Simulation summary

monoclinic CuInZrTe$_4$ (Cm) was studied in r2SCAN+rVV10, where its unit cell volume (Z = 22) equals 4638 Å³.